{"formula": "CaV2O4", "sg": "P1, No. 1", "xc": "r2SCAN+U", "elastic constant C24 [GPa]": -19.8, "elastic constant C25 [GPa]": 6.6, "elastic constant C26 [GPa]": -3.3, "elastic constant C34 [GPa]": 3.4, "elastic constant C35 [GPa]": 5.0, "elastic constant C36 [GPa]": -7.9}
{"formula": "CoNiSb4", "sg": "P2/m", "xc": "DFT-r2SCAN", "elastic constant C44 [GPa]": 48.0, "elastic constant C55 [GPa]": 89.6, "elastic constant C66 [GPa]": 79.8, "elastic constant C15 [GPa]": -1.8, "elastic constant C25 [GPa]": -2.5, "elastic constant C35 [GPa]": 0.8}
{"formula": "Tl2Zr3OF12", "sg": "R-3m, No. 166", "xc": "DFT-r2SCAN", "elastic constant C11 [GPa]": 166, "elastic constant C12 [GPa]": 64.6, "elastic constant C13 [GPa]": 30.8, "elastic constant C33 [GPa]": 79.3, "elastic constant C44 [GPa]": 20.0, "elastic constant C14 [GPa]": -0.1}
{"formula": "La2ScAlO6", "sg": "P21/c, No. 14", "xc": "DFT-r2SCAN", "elastic constant C46 [GPa]": 9.1}
{"formula": "Sc2HfNiIr2Al3", "sg": "Amm2, No. 38", "xc": "DFT-r2SCAN", "elastic constant C11 [GPa]": 162, "elastic constant C12 [GPa]": 147, "elastic constant C13 [GPa]": 125, "elastic constant C22 [GPa]": 203, "elastic constant C23 [GPa]": 120, "elastic constant C33 [GPa]": 184}
{"formula": "La2WTe6O18", "sg": "P3c1, No. 158", "xc": "r2SCAN+rVV10", "elastic constant C11 [GPa]": 142, "elastic constant C12 [GPa]": 42.7, "elastic constant C13 [GPa]": 21.8, "elastic constant C33 [GPa]": 93.1, "elastic constant C44 [GPa]": 18.2, "elastic constant C14 [GPa]": 2.4}
{"formula": "Ca2LaAg6", "sg": "P6/mmm, No. 191", "xc": "DFT-r2SCAN", "elastic constant C11 [GPa]": 97.3, "elastic constant C12 [GPa]": 67.9, "elastic constant C13 [GPa]": 37.1, "elastic constant C33 [GPa]": 41.9, "elastic constant C44 [GPa]": 18.1}
{"formula": "SrCaMnTe3", "sg": "Cmcm, No. 63", "xc": "r2SCAN+rVV10", "remark": "elastically unstable", "elastic constant C11 [GPa]": 71.4, "elastic constant C12 [GPa]": 26.1, "elastic constant C13 [GPa]": 15.1, "elastic constant C22 [GPa]": 54.3, "elastic constant C23 [GPa]": 15.9, "elastic constant C33 [GPa]": 46.1}
{"formula": "Gd6MoO12", "sg": "R-3, No. 148", "xc": "DFT-r2SCAN", "elastic constant C15 [GPa]": 4.3}
{"formula": "MgAuAl4Ge2", "sg": "R-3m, No. 166", "xc": "DFT-r2SCAN", "elastic constant C11 [GPa]": 155, "elastic constant C12 [GPa]": 57.7, "elastic constant C13 [GPa]": 37.1, "elastic constant C33 [GPa]": 134, "elastic constant C44 [GPa]": 28.5, "elastic constant C14 [GPa]": 4.7}
{"formula": "Hf6Zn6O", "sg": "Fd-3m, No. 227", "xc": "DFT-r2SCAN", "elastic constant C11 [GPa]": 226, "elastic constant C12 [GPa]": 88.4, "elastic constant C44 [GPa]": 67.1}
{"formula": "Y5Ge2Bi", "sg": "I4/mcm", "xc": "DFT-r2SCAN", "elastic constant C11 [GPa]": 119, "elastic constant C12 [GPa]": 29.7, "elastic constant C13 [GPa]": 44.2, "elastic constant C33 [GPa]": 98.7, "elastic constant C44 [GPa]": 42.2, "elastic constant C66 [GPa]": 34.5}
{"formula": "La2Y2O", "sg": "P4/mmm, No. 123", "xc": "r2SCAN+rVV10", "elastic constant C11 [GPa]": 84.7, "elastic constant C12 [GPa]": 27.0, "elastic constant C13 [GPa]": 44.1, "elastic constant C33 [GPa]": 126, "elastic constant C44 [GPa]": 47.5, "elastic constant C66 [GPa]": 43.5}
{"formula": "Li2ZnGeS4", "sg": "Pna21, No. 33", "xc": "DFT-r2SCAN", "elastic constant C11 [GPa]": 78.1, "elastic constant C12 [GPa]": 37.1, "elastic constant C13 [GPa]": 25.3, "elastic constant C22 [GPa]": 65.4, "elastic constant C23 [GPa]": 26.9, "elastic constant C33 [GPa]": 87.9}
{"formula": "Ti4Ni5Zn", "sg": "P4/mmm, No. 123", "xc": "DFT-r2SCAN", "elastic constant C11 [GPa]": 195, "elastic constant C12 [GPa]": 158, "elastic constant C13 [GPa]": 162, "elastic constant C33 [GPa]": 189, "elastic constant C44 [GPa]": 54.7, "elastic constant C66 [GPa]": 75.5}
{"formula": "SrCu2O4", "sg": "I41/a, No. 88", "xc": "DFT-r2SCAN", "elastic constant C16 [GPa]": 20.5}